Calculated properties

1. Ru: MACE-MPA-0 (machine-learned potential) unit cell volume 27.73 Å³, number of atoms in the cell 2
2. orthorhombic TaMo₂ (Fmmm): PET-MAD-S 1.6 (machine-learned potential) unit cell volume 196.8 Å³, number of atoms in the cell 12, volume per atom 16.40 Å³